Computed values

DFT-r2SCAN gives Zr4C3 (C2/m) a mean Bader basin volume (Zr) of 15.0 Å³ and a mean Bader basin volume (C) of 15.1 Å³.
r2SCAN+U gives CrO12P4 (No. 2) a mean Bader charge (Cr) of 2.11 e, a mean Bader charge (P) of 3.87 e and a mean Bader charge (O) of -1.47 e.
r2SCAN + spin-orbit coupling gives holes in KB5O6(OH)4·2H2O (Aea2) (remark: The holes are so heavy that they may hop rather than move in bands, which the calculation assumes) a highest power factor over relaxation time (300 K) of 3.6 ×10¹⁰ W/(m K² s), a highest power factor over relaxation time (600 K) of 3.1 ×10¹⁰ W/(m K² s) and a highest power factor over relaxation time (900 K) of 3.2 ×10¹⁰ W/(m K² s).
DFT-PBEsol predicts that As2O5Zr (No. 36) has a volume of 14.8 Å³/atom.
r2SCAN shifted to the HSE06 gap gives CuF6GaTl (No. 5) a refractive index at 589 nm (at 39° from a) of 1.51, a refractive index at 589 nm (at 41° from c) of 1.54 and a refractive index at 589 nm (along b) of 1.54.
r2SCAN+rVV10 gives KScGeTe3 (P21/m) a distance to the next valence band of 0.05 eV.
DFT-r2SCAN gives CdFNbO3 (No. 11) a mean Bader basin volume (Cd) of 14.8 Å³, a mean Bader basin volume (Nb) of 9.5 Å³, a mean Bader basin volume (O) of 14.9 Å³ and a mean Bader basin volume (F) of 13.9 Å³.
r2SCAN+rVV10 gives Br4Cs6Te (No. 63) a mean Bader charge (Cs) of 0.80 e, a mean Bader charge (Te) of -1.46 e and a mean Bader charge (Br) of -0.84 e.
r2SCAN+U predicts that Fe2Nb2O7 (No. 12) has a theoretical least direct gap of 1.92 eV.
DFT-r2SCAN gives Ca2LaNSn (No. 123) a quadrupole coupling size (La) of 137 MHz, a highest NQR line (La) of 29.4 MHz, a field gradient Vzz (Sn) of 1.16 ×10²¹ V/m², a field gradient's asymmetry (Sn) of 0.00, a field gradient Vzz (N) of -2.44 ×10²¹ V/m² and a field gradient's asymmetry (N) of 0.00.
DFT-r2SCAN gives CsHgInI6 (P312) a volume of 49.8 Å³/atom.
r2SCAN+rVV10 gives MnSb2Te4 (C2/m) a hole mass (along b) of 0.41 m_e, a hole mass (at 5° from a) of 0.93 m_e and a hole mass (at 5° from the normal to the ab plane) of 3.3 m_e.
DFT-HSE06 predicts that AtPSr2 (No. 166) has a theoretical band gap of 2.35 eV.
DFT-HSE06 predicts that CoF6Sn (No. 148) has an electronic permittivity of 2.20, a refractive index of 1.48, a birefringence of 0.009, a reflectance below the gap of 0.038 and an electronic polarisability of 7.31 Å³ per formula unit.
DFT-r2SCAN predicts that Ba2NiO6Pt (No. 166) (at the lattice parameters of Sr2PtNiO6) (remark: doubtful: the run may have ended in a false, metastable or unconverged electronic or spin state) has a density of states within about 0.2 eV of the Fermi level of 0.912 states/eV per atom, a spin polarisation near the Fermi level of 17.75 % and a largest spin moment on one atom of 1.410 μB.
DFT-r2SCAN gives Ge2LiSr (No. 62) a resistivity times mean free path along worst axis of 117 ×10⁻¹⁶ Ω m².
DFT-HSE06 gives Ag3TbTe3 (No. 148) (remark: 4f levels left out) a theoretical band gap of 1.74 eV.
r2SCAN+rVV10 gives TaN(11-20) [P-62m] on a Ba3In2O6(001) substrate a shortest distance across of 1.86 Å.
PBEsol, for the best-conducting or the mean polarisation predicts that S2Zr9 (No. 14) (wavelength: 633, thickness: 10) has an energy of the lowest plasmon for the best-conducting or the mean polarisation of 17.87 eV.
r2SCAN+rVV10 predicts that Br3LiSr (No. 15) has an electron mass (at 11° from c) of 0.34 m_e, an electron mass (along b) of 0.38 m_e and an electron mass (at 11° from the normal to the bc plane) of 0.42 m_e.
r2SCAN+rVV10 gives Ag5GaTe6 (No. 12) a states at Fermi level with spin-orbit coupling of 0.40 per eV per atom.
r2SCAN-L predicts that arsenic on the silicon site in Al3PdSc3Si2 (No. 157) (substitution level 1/6) has a substitution energy of -0.27 eV.
Boltzmann equation in r2SCAN gives HfSnO4 (Cmmm) (temperature: 300, grain: 20) a mean lattice thermal conductivity at 300 K by the Boltzmann equation in r2SCAN of 32.90 W/(m K), a lattice thermal conductivity in its worst direction at 300 K by the Boltzmann equation in r2SCAN of 25.27 W/(m K), a ratio of the best direction's lattice thermal conductivity to the worst's at 300 K by the Boltzmann equation in r2SCAN of 1.84, a mean width of the phonons, as a share of their frequency, at 300 K by the Boltzmann equation in r2SCAN of 1.04 %, a share of the lattice thermal conductivity that is tunnelling between modes at 300 K by the Boltzmann equation in r2SCAN of 0.95 % and a mean lattice thermal conductivity in r2SCAN at 300 K in grains of 20 nm of 9.6 W/(m K).
DFT-r2SCAN predicts that NiSb7Zr3 (No. 62) has a states at Fermi level with spin-orbit coupling of 0.27 per eV per atom.
r2SCAN+rVV10 predicts that the TaC(100)/1L-HfSe2 junction has a unrelaxed work of separation of 0.960 J/m², a spacing of 2.84 Å, a work function of the contact of 3.68 eV and a change of vacuum level on adding the sheet of 1.13 eV.
DFT-r2SCAN predicts that IrSiZr (No. 62) has an electron phonon coupling lambda of 0.69, a three lowest branches share of lambda of 22 %, a superconducting temperature of 4.6 K, a superconducting temperature anisotropic of 4.8 K, a superconducting temperature by McMillan's formula of 5.0 K and a superconducting temperature by Allen and Dynes formula of 5.2 K. When it is measured, the superconducting temperature is 2.04 K (C37 (Co2Si type)).
DFT-r2SCAN gives the (001) facet of Au2EuSi2 (No. 139) (terminated by 2 Au, with Si beneath and, on the other side, Si-terminated, with Eu beneath) a mean surface energy of 1.32 J/m² and a mean tensile surface stress averaged over directions of -0.2 N/m.
r2SCAN+rVV10 gives Bi5O9Sr (No. 1) an elastic constant (C45) of -4.2 GPa, an elastic constant (C46) of 1.6 GPa and an elastic constant (C56) of 4.4 GPa.
r2SCAN+rVV10 gives AsBiCa3 (No. 59) a rms displacement at 298 K (As, a) of 0.094 Å, a rms displacement at 298 K (As, b) of 0.094 Å and a rms displacement at 298 K (As, c) of 0.095 Å.
r2SCAN+U+rVV10 predicts that RbMnBr2Cl (R-3m) has a quadrupole coupling size (Cl) of 19.4 MHz and a highest NQR line (Cl) of 9.69 MHz.
r2SCAN+rVV10 with HSE06 band edges gives a dysprosium monovacancy in DyNaSe2 (No. 166) (under the most favorable growth conditions for the defect) (remark: further charges may be stable) a formation energy with Fermi level in mid gap of 1.56 eV.
r2SCAN+U gives Mn3O14P4Sr (No. 14) (temp. 300 K) a frequency below which heat is carried in 100 nm grains (50%) of 64 cm-1 and a frequency below which heat is carried in 100 nm grains (90%) of 181 cm-1.